SrGa$_{2}$Se$_{2}$S$_{2}$ (#66), absolute temperature 600 K by r²SCAN+rVV10 → cubic forces at classical thermal displacements percent of harmonic 26, four phonon percent of heat carrying phonons scattering 12, tunnelling percent of conductivity 10
CrMoS$_{4}$ (#187), absolute temperature 600 K by r²SCAN+rVV10 → cubic forces at classical thermal displacements percent of harmonic 17, four phonon percent of heat carrying phonons scattering 6, tunnelling percent of conductivity 0.00
In$_{3}$GaN$_{4}$ (#8), absolute temperature 600 K by DFT (r2SCAN) → cubic forces at classical thermal displacements percent of harmonic 24, four phonon percent of heat carrying phonons scattering 13, tunnelling percent of conductivity 1
Rb$_{2}$CoF$_{6}$ (#225), absolute temperature 300 K by r²SCAN+U → cubic forces at classical thermal displacements percent of harmonic 19, four phonon percent of heat carrying phonons scattering 30, tunnelling percent of conductivity 10
ScAlTeO$_{6}$ (#163), absolute temperature 600 K by DFT (r2SCAN) → cubic forces at classical thermal displacements percent of harmonic 17, four phonon percent of heat carrying phonons scattering 5, tunnelling percent of conductivity 8
CaGeO3 (C2/c), at 300 K by DFT (r2SCAN) → cubic forces at classical thermal displacements percent of harmonic 16, four phonon percent of heat carrying phonons scattering 9, tunnelling percent of conductivity 10
perovskite ErCrO$_{3}$, absolute temperature 300 K by r²SCAN+U → cubic forces at classical thermal displacements percent of harmonic 14, four phonon percent of heat carrying phonons scattering 8, tunnelling percent of conductivity 4
SrZnCr$_{2}$O$_{8}$ (#148), absolute temperature 300 K by DFT (r2SCAN) → cubic forces at classical thermal displacements percent of harmonic 14, four phonon percent of heat carrying phonons scattering 18, tunnelling percent of conductivity 31
MoPt (#51), absolute temperature 600 K by DFT (r2SCAN) → cubic forces at classical thermal displacements percent of harmonic 20, four phonon percent of heat carrying phonons scattering 17, tunnelling percent of conductivity 1
Cu$_{2}$SiSe$_{3}$ (#36), absolute temperature 300 K by DFT (r2SCAN) → cubic forces at classical thermal displacements percent of harmonic 21, four phonon percent of heat carrying phonons scattering 13, tunnelling percent of conductivity 2
PtCu3 (Pm-3m), at 300 K by DFT (r2SCAN) → cubic forces at classical thermal displacements percent of harmonic 19, four phonon percent of heat carrying phonons scattering 8, tunnelling percent of conductivity 2
Ca$_{4}$CeN$_{4}$ (#12), absolute temperature 600 K by DFT (r2SCAN) → cubic forces at classical thermal displacements percent of harmonic 21, four phonon percent of heat carrying phonons scattering 12, tunnelling percent of conductivity 21
MgFeSiO4 (Pnma), at 600 K by r²SCAN+U → cubic forces at classical thermal displacements percent of harmonic 20, four phonon percent of heat carrying phonons scattering 14, tunnelling percent of conductivity 21
berthierite (FeSb$_{2}$S$_{4}$), absolute temperature 300 K by DFT (r2SCAN) → cubic forces at classical thermal displacements percent of harmonic 19, four phonon percent of heat carrying phonons scattering 10, tunnelling percent of conductivity 17
Rb$_{2}$LuScS$_{4}$ (#164), absolute temperature 600 K by r²SCAN+rVV10 → cubic forces at classical thermal displacements percent of harmonic 27, four phonon percent of heat carrying phonons scattering 14, tunnelling percent of conductivity 7
Na$_{3}$LiP$_{2}$O$_{7}$ (#20), absolute temperature 300 K by DFT (r2SCAN) → cubic forces at classical thermal displacements percent of harmonic 15, four phonon percent of heat carrying phonons scattering 30
RhAsP (#14), absolute temperature 600 K by DFT (r2SCAN) → cubic forces at classical thermal displacements percent of harmonic 17, four phonon percent of heat carrying phonons scattering 5, tunnelling percent of conductivity 1
NaBa4Sb3O12 (Im-3m), at 300 K by DFT (r2SCAN) → cubic forces at classical thermal displacements percent of harmonic 17, four phonon percent of heat carrying phonons scattering 10, tunnelling percent of conductivity 14
morinite (NaCa$_{2}$Al$_{2}$(PO$_{4}$)$_{2}$(OH)F$_{4}$·2H$_{2}$O), absolute temperature 300 K by DFT (r2SCAN) → cubic forces at classical thermal displacements percent of harmonic 15, four phonon percent of heat carrying phonons scattering 7, tunnelling percent of conductivity 21
Y$_{3}$InS$_{6}$ (#58), absolute temperature 300 K by DFT (r2SCAN) → cubic forces at classical thermal displacements percent of harmonic 17, four phonon percent of heat carrying phonons scattering 10, tunnelling percent of conductivity 23
Al2Ge2O7 (C2/c), at 300 K by DFT (r2SCAN) → cubic forces at classical thermal displacements percent of harmonic 14, four phonon percent of heat carrying phonons scattering 11, tunnelling percent of conductivity 5
Sr$_{3}$Ga$_{3}$Ge$_{2}$TaO$_{14}$ (#150), absolute temperature 300 K by DFT (r2SCAN) → cubic forces at classical thermal displacements percent of harmonic 16, four phonon percent of heat carrying phonons scattering 16, tunnelling percent of conductivity 27
Cr$_{4}$GeSe$_{8}$ (#216), absolute temperature 600 K by DFT (r2SCAN) → cubic forces at classical thermal displacements percent of harmonic 25, four phonon percent of heat carrying phonons scattering 7, tunnelling percent of conductivity 4
AgIn$_{5}$O$_{8}$ (#216), absolute temperature 300 K by DFT (r2SCAN) → cubic forces at classical thermal displacements percent of harmonic 19, four phonon percent of heat carrying phonons scattering 9, tunnelling percent of conductivity 14
CaAu2F8 (P4/mcc), at 300 K by DFT (r2SCAN) → cubic forces at classical thermal displacements percent of harmonic 17, four phonon percent of heat carrying phonons scattering 18, tunnelling percent of conductivity 24
NaScP$_{2}$S$_{6}$ (#43), absolute temperature 600 K by DFT (r2SCAN) → cubic forces at classical thermal displacements percent of harmonic 23, four phonon percent of heat carrying phonons scattering 20, tunnelling percent of conductivity 42
Ga$_{4}$AlSb$_{5}$ (#160), absolute temperature 600 K by r²SCAN+rVV10 → cubic forces at classical thermal displacements percent of harmonic 24, four phonon percent of heat carrying phonons scattering 32, tunnelling percent of conductivity 1